{"compound": "BaRh2Sb2", "space_group": "I4/mmm", "method": "PBEsol", "unit cell volume (Z = 2) [Å³]": 239.8, "volume per atom [Å³]": 23.98}
{"compound": "CsPb2F5", "space_group": "I4/mmm", "method": "r2SCAN+rVV10", "unit cell volume [Å³]": 297.4, "number of formula units Z": 2}
{"compound": "GaAlSe3", "space_group": "R32", "method": "MACE-MPA-0 (machine-learned potential)", "conventional cell volume (hexagonal axes, Z = 6) [Å³]": 646.4}
{"compound": "CdZnTe2", "space_group": "P3m1", "method": "PBEsol+D3(BJ)", "cell volume [Å³]": 121.9, "number of formula units Z": 1}
{"compound": "antifluorite Li2S", "space_group": "Fm-3m", "method": "PBE", "conventional cell volume [Å³]": 187.8, "number of atoms in the cell": 12, "volume per atom [Å³]": 15.65}
{"compound": "LiTaO3", "space_group": "Pm-3m", "method": "PET-MAD-S 1.6 (machine-learned potential)", "cell volume V (5 atoms) [Å³]": 60.72}
{"compound": "TiW2Os", "space_group": "F-43m", "method": "r²SCAN", "unit cell volume (Z = 4) [Å³]": 244.3}
{"compound": "TaNi", "space_group": "P4/mmm", "method": "r²SCAN", "unit-cell volume (2 atoms) [Å³]": 28.05}
{"compound": "CdHg5Se2Te4", "space_group": "C2", "method": "r²SCAN", "volume of the conventional unit cell (24 atoms) [Å³]": 800.8}
{"compound": "FeCoAl", "space_group": "P6_3/mmc", "method": "PBEsol", "unit cell volume (Z = 2) [Å³]": 69.15, "volume per atom [Å³]": 11.52}
{"compound": "BaOsO3", "space_group": "Pm-3m", "method": "PBEsol", "volume of the conventional unit cell (5 atoms) [Å³]": 63.84}
{"compound": "Sn7Nb12O44", "space_group": "P-1", "method": "PBE0", "unit cell volume (Z = 1) [Å³]": 765.5, "volume per atom [Å³]": 12.15}
{"compound": "C40H24N6O8Zn2", "space_group": "P-1", "method": "r2SCAN+rVV10", "conventional cell volume (80 atoms) [Å³]": 772.8, "volume per atom [Å³]": 9.660}
{"compound": "L12 TbTl3", "method": "r²SCAN", "volume of the unit cell [Å³]": 105.6, "number of formula units Z": 1}
{"compound": "Gd2Pd11Tl3", "space_group": "Pmmm", "method": "r²SCAN", "unit cell volume (16 atoms) [Å³]": 279.8, "volume per atom [Å³]": 17.49}
{"compound": "MgPb4Se5", "space_group": "C2/m", "method": "PBEsol", "conventional cell volume (20 atoms) [Å³]": 536.5, "volume per atom [Å³]": 26.83}